Computed values

With r2SCAN+rVV10, we obtain for Ca5SnBr12 (No. 12) a formation energy relative to the convex hull of 7 meV/atom, a cohesive energy (E_coh) of 3.84 eV/atom, a mass density of 3.63 g/cm^3 and a SOC-corrected formation energy of -2.042 eV/atom.
Calculations on wadsleyite-type zinc orthosilicate with DFT-r2SCAN yield a formation energy relative to the convex hull of 83 meV/atom, a cohesive energy (E_coh) of 4.89 eV/atom and a mass density of 5.35 g/cm^3. In the lab, it shows a density of 5.34 g/cm³ (beta (modified spinel)).
Calculations on Rb2KNpCl6 (P21/c) with r2SCAN+U yield a formation energy relative to the convex hull of 21 meV/atom and a mass density of 3.20 g/cm^3.
Calculations on TlAcNb2O7 (P4/mmm) with DFT-r2SCAN yield a formation energy relative to the convex hull of 25 meV/atom, a cohesive energy (E_coh) of 6.39 eV/atom, a mass density of 7.10 g/cm^3 and a SOC-corrected formation energy of -2.878 eV/atom.
Calculations on KInPaCl6 (P-31c) with r2SCAN+rVV10 yield a formation energy relative to the convex hull of 32 meV/atom, a cohesive energy (E_coh) of 4.03 eV/atom, a mass density of 3.29 g/cm^3 and a SOC-corrected formation energy of -1.997 eV/atom.
Calculations on Zr3Ru4Sn (R-3m) with DFT-r2SCAN yield a formation energy relative to the convex hull of 1 meV/atom, a cohesive energy (E_coh) of 6.38 eV/atom, a mass density of 9.70 g/cm^3 and a SOC-corrected formation energy of -0.685 eV/atom.
Calculations on RbAuUSe2S (C2/m) with r2SCAN+rVV10 yield a formation energy relative to the convex hull of 6 meV/atom, a cohesive energy (E_coh) of 4.46 eV/atom, a mass density of 7.19 g/cm^3 and a SOC-corrected formation energy of -1.270 eV/atom.
Calculations on KCoIrSe3 (No. 11) with DFT-r2SCAN yield a formation energy relative to the convex hull of 27 meV/atom, a cohesive energy (E_coh) of 4.01 eV/atom, a mass density of 6.37 g/cm^3 and a SOC-corrected formation energy of -0.623 eV/atom.
Calculations on SrMnF4 (No. 36) with r2SCAN+U yield a formation energy relative to the convex hull of 39 meV/atom and a mass density of 4.12 g/cm^3.
With r2SCAN+rVV10, we obtain for RbPb2PuCl8 (No. 47) a formation energy relative to the convex hull of 50 meV/atom, a cohesive energy (E_coh) of 3.69 eV/atom, a mass density of 4.98 g/cm^3 and a SOC-corrected formation energy of -1.859 eV/atom.
Calculations on K2CaUSe4 (No. 10) with r2SCAN+rVV10 yield a formation energy relative to the convex hull of 0.0 meV/atom, a cohesive energy (E_coh) of 4.40 eV/atom and a mass density of 4.74 g/cm^3.
Calculations on Al10Si2O19 (No. 36) with DFT-r2SCAN yield a formation energy relative to the convex hull of 81 meV/atom, a cohesive energy (E_coh) of 6.38 eV/atom and a mass density of 3.13 g/cm^3. Measurements on Al5SiO9.5 (alloy, mullite, Pbam) find a density of 3.1 g/cm³ (single crystal, 298 K).
Calculations on K2PbTh2Te6 (No. 12) with r2SCAN+rVV10 yield a formation energy relative to the convex hull of 11 meV/atom, a cohesive energy (E_coh) of 4.24 eV/atom, a mass density of 5.68 g/cm^3 and a SOC-corrected formation energy of -1.248 eV/atom.
With DFT-r2SCAN, we obtain for tetragonal BaO2 (I4/mmm) a formation energy relative to the convex hull of 0.0 meV/atom, a cohesive energy (E_coh) of 4.66 eV/atom and a mass density of 5.65 g/cm^3. Experiment gives BaO2 (I4/mmm) a density of 5.43 g/cm³ (tetragonal).
With DFT-r2SCAN, we obtain for Ca10V6O25 (No. 147) a formation energy relative to the convex hull of 24 meV/atom, a cohesive energy (E_coh) of 5.99 eV/atom and a mass density of 3.26 g/cm^3.
With r2SCAN+rVV10, we obtain for Na2PbI4 (Cmmm) a formation energy relative to the convex hull of 2 meV/atom, a cohesive energy (E_coh) of 2.75 eV/atom, a mass density of 4.83 g/cm^3 and a SOC-corrected formation energy of -1.106 eV/atom.
Calculations on K2AcPuTe4 (P2/m) with r2SCAN+rVV10 yield a formation energy relative to the convex hull of 8 meV/atom, a cohesive energy (E_coh) of 4.03 eV/atom, a mass density of 5.68 g/cm^3 and a SOC-corrected formation energy of -1.582 eV/atom.
Calculations on C14H12N4O3 (No. 2) with r2SCAN+rVV10 yield a formation energy relative to the convex hull of 244 meV/atom, a cohesive energy (E_coh) of 5.13 eV/atom and a mass density of 1.57 g/cm^3.
Calculations on CuTi2O5 (No. 15) with r2SCAN+U yield a formation energy relative to the convex hull of 57 meV/atom and a mass density of 4.68 g/cm^3.
With r2SCAN+rVV10, we obtain for C34H28N4 (C2/m) a formation energy relative to the convex hull of 189 meV/atom, a cohesive energy (E_coh) of 5.23 eV/atom and a mass density of 1.29 g/cm^3.
With DFT-r2SCAN, we obtain for AgCr5S8 (No. 11) a formation energy relative to the convex hull of 22 meV/atom, a cohesive energy (E_coh) of 4.07 eV/atom and a mass density of 4.06 g/cm^3.
Calculations on C18H26MgN8O10S2 (P-1) with r2SCAN+rVV10 yield a formation energy relative to the convex hull of 218 meV/atom, a cohesive energy (E_coh) of 4.65 eV/atom and a mass density of 1.58 g/cm^3.
Calculations on C10H14O2 (Cc) with r2SCAN+rVV10 yield a formation energy relative to the convex hull of 145 meV/atom, a cohesive energy (E_coh) of 4.67 eV/atom and a mass density of 1.31 g/cm^3.
Calculations on magnesium cobalt diphosphate (No. 2) with r2SCAN+U yield a formation energy relative to the convex hull of 34 meV/atom and a mass density of 3.45 g/cm^3.